| formula | symmetry | functional | result |
|---|---|---|---|
| intermetallic Zr₃TaSn₂ | P3̄m1 | DFT (PBEsol) | volume of the conventional unit cell 124.0 Å³; number of atoms in the cell 6 |
| barium lutetium oxide (BaLu₂O₄) | P2/c | DFT (r2SCAN) | volume of the conventional unit cell (14 atoms) 244.0 Å³ |
| Ti₄V₄C₃N | I4mm | DFT (r2SCAN) | volume of the conventional unit cell 274.4 Å³; number of formula units Z 2 |
| Au₂HgGeTe₄ | I4̄2m | PET-MAD-S 1.6 (machine-learned potential) | volume of the conventional unit cell 507.3 Å³; number of formula units Z 2; volume per atom 31.70 Å³ |
| intermetallic LaY₂Mg₅ | I4/mmm | DFT (r2SCAN) | volume of the conventional unit cell 435.2 Å³; number of atoms in the cell 16; volume per atom 27.20 Å³ |
| barium beryllium titanium oxide (BaBeTiO₄) | Cm | DFT (r2SCAN) | volume of the conventional unit cell 213.4 Å³; number of atoms in the cell 14 |
| L21 Co₂FeSi | - | PET-OMat (a learned potential that was trained on PBE), at its own relaxed structure and not DFT's | volume of the conventional unit cell 177.3 Å³; number of formula units Z 4 |
| thorium platinum germanide (ThPtGe₃) | I4mm | r2SCAN+rVV10 | volume of the conventional unit cell 195.8 Å³; number of atoms in the cell 10 |
| Sc2TcBe | Fm-3m | DFT (r2SCAN) | volume of the conventional unit cell (Z = 4) 263.7 Å³ |
| intermetallic Nb₂Re₇ | P3̄m1 | DFT (PBEsol) | volume of the conventional unit cell (9 atoms) 136.8 Å³; volume per atom 15.20 Å³ |
| ReSi (rhenium monosilicide) | P2₁3 | r2SCAN+D3 | volume of the conventional unit cell 107.1 Å³; number of formula units Z 4 |
| intermetallic ErMg₅Rh₆ | Cmmm | DFT (r2SCAN) | volume of the conventional unit cell (24 atoms) 370.6 Å³ |